DFT results

We ran r2SCAN on the Mn-Au-Al compound MnAu₅Al in #123 and found that its DOS at the Fermi level (SOC included) is 0.32 per eV per atom.
We ran r2SCAN on Sr2PtAl7 in P-4m2 and found that its DOS at the Fermi level (SOC included) is 0.34 per eV per atom.